r²SCAN+U run on ZnNi4O8 in #166 finished: isochoric heat capacity (50 K) = 21 J/(mol K), isochoric heat capacity (100 K) = 65 J/(mol K), isochoric heat capacity (200 K) = 162 J/(mol K), isochoric heat capacity (298 K) = 226 J/(mol K), isochoric heat capacity (600 K) = 294 J/(mol K), isochoric heat capacity (1000 K) = 313 J/(mol K)